Calculated properties

[r2SCAN] Au3Sc (I4/mmm): number of 3d electrons per scandium atom in filled states = 1.9, normalized first moment of the occupied Sc 3d projected density of states about E_F = -2.87 eV, number of 5d electrons per gold atom in filled states = 9.7, normalized first moment of the occupied Au 5d projected density of states about E_F = -4.84 eV
[r²SCAN shifted to the HSE06 gap] Sr2N2Cl (C2/c): refractive index along the b axis at 589 nm = 2.02, refractive index at 5° from [001] at a wavelength of 589 nm = 1.76, n (λ = 589 nm, E nearly ⊥ bc) = 2.18
[r²SCAN+rVV10] La3Se4 (I-43d), neutral missing Se atom, under selenium-rich conditions: defect formation enthalpy ΔH_f = 4.19 eV
[r²SCAN+U+rVV10] Ni3(PO4)2·8H2O (C2/m): single-axis rms displacement u_rms (Ni, 0 K) = 0.041 angstrom, single-axis rms displacement u_rms (H, 0 K) = 0.131 angstrom, single-axis rms displacement u_rms (P, 0 K) = 0.040 angstrom, single-axis rms displacement u_rms (O, 0 K) = 0.061 angstrom
[r²SCAN+rVV10] C9H10ClCuNO3P (P-1): E above hull = 311 meV per atom, cohesive energy (E_coh) = 4.71 eV per atom, crystal density = 1.85 g/cm3
[r²SCAN+rVV10] C22H12MnO8 (P-1): mean Mn on-site force constant = 131 N/m, mean H on-site force constant = 226 N/m, mean C on-site force constant = 792 N/m, mean O on-site force constant = 448 N/m
[r²SCAN+rVV10] ThCaTl2Te4 (P2/m): electron band mass = 1.10 m_e
[rVV10] AlZr3 (Pm-3m): cell parameter a = 4.398 angstrom [lab value: a = 4.372 Å (Cu3Au type)]
[r2SCAN] ZnAu2Sc2Al3 (P-4m2): mean atomic volume = 17.2 Å³ per atom
[optB88-vdW] Ba4O3 (R-3m), under 2 GPa: electronic DOS in a window of about ±0.2 eV centered on the Fermi energy = 0.350 states/eV per atom
[MACE-MPA-0 (machine-learned potential)] ZnAuNiSr (R3m): mean atomic volume = 22.4 Å³ per atom
[r2SCAN] CaGaIrO6 (P-31c), at 600 K: intragranular κ_lat along the a axis (grain size 100 nm) = 2.2 W/(m·K), intragranular κ_lat along the b axis (grain size 100 nm) = 2.2 W/(m·K), c-axis κ_ph within one 100 nm crystallite = 1.3 W/(m·K)
[r²SCAN+rVV10] BiYb2K2P (P4mm): shortest Yb–P distance = 2.85 angstrom, shortest Yb–Bi distance = 3.16 angstrom, shortest K–Bi distance = 3.41 angstrom, shortest K–P distance = 3.53 angstrom
[r2SCAN] Rh3Zr2Ge (P6_3/mmc): Bader volume averaged over Zr sites = 14.1 Å³, Bader volume averaged over Rh sites = 18.2 Å³, Bader volume averaged over Ge sites = 14.8 Å³
[r²SCAN+rVV10] AuS (C2/m), at 600 K: cubic anharmonic force as a percentage of the harmonic force at classical thermal displacements = 25, 100 × τ_4ph⁻¹/τ_total⁻¹ for heat-carrying modes = 20, tunnelling contribution as a percentage of thermal conductivity = 1
[r2SCAN] ThCo (Cmcm): shear modulus = 22.5 GPa, Young's modulus = 63.0 GPa, Poisson coefficient = 0.40, crystal density = 11.8 g/cm3, modulus of hydrostatic compression = 100 GPa, universal anisotropy = 3.5
[r2SCAN] Zn2AuAg5 (Pbam): formation energy = -0.06 eV per atom
[r2SCAN] KGeO6I (P312), (11-20) facet, film 5.0 angstroms in thickness: calculated minimum direct band gap = 1.756 eV
[AM05] Mg3Al2Si3O12 (Ia-3d) (remark: without LO-TO splitting): maximum zone-center phonon frequency (no LO-TO splitting) = 1040 cm-1
[r²SCAN shifted to the HSE06 gap] AgLuRaS3 (C2/m): long-wavelength refractive index = 2.41, electronic dielectric constant = 5.81, optical constant n at 589 nm = 2.58, Δn(λ → ∞) = 0.024, refractive-index anisotropy at 589 nm = 0.093, photon energy at which the direct absorption coefficient reaches 1 μm⁻¹ = 2.63 eV
[r2SCAN] InPd7P2Te2 (I4/mmm) (remark: metallic, and in good metals electrons carry most of the heat): bulk-to-shear modulus ratio = 2.83, speed of longitudinal sound waves = 4.50 km/s, transverse speed of sound = 2.21 km/s, average sound velocity = 2.48 km/s, Debye temperature θ_D = 279 K, minimal lattice thermal conductivity (k_min) = 0.71 W/(m·K)
[r²SCAN+rVV10] LaGaBi2 (P6/mmm), (10-10) surface: surface energy per unit area = 0.97 J/m^2
[HSE06] FrNiBr3 (P63/mmc): calculated bandgap = 3.69 eV
[r²SCAN with HSE06 band edges] Al17O21N3 (P1), missing N atom, 1a site at x = 0.86, y = 0.09, z = 0.84, growth conditions giving the lowest defect formation energy (remark: further charges may be stable): energy of formation for net charge +3 with the electron chemical potential at the VBM = -5.23 eV, energy of formation for net charge +2 with the electron chemical potential at the VBM = -3.87 eV, energy of formation for net charge +1 with the electron chemical potential at the VBM = -2.05 eV, energy of formation for net charge 0 with the electron chemical potential at the VBM = 3.40 eV, energy of formation for net charge -1 with the electron chemical potential at the VBM = 9.19 eV